According to r2SCAN meta-GGA, La3PdCu3 in Imm2 has an energy above hull of 41 meV/atom, a cohesive energy of 4.27 eV/atom and a density of 7.09 g/cm³.

At the r2SCAN+rVV10 level, K2YP2S7 in C2 shows an energy above hull of 16 meV/atom, a cohesive energy of 4.10 eV/atom and a density of 2.44 g/cm³.